WC predicts that tetragonal Y-Mn-Co-Pb compound Y2MnCoPb2 (space group #115) (remark: another spin order may be lower) has a net magnetic moment of 4.37 μB/formula unit.
r²SCAN+rVV10 predicts that orthorhombic cadmium telluride (space group #61) has a total magnetic moment per formula unit of 0.00 μB.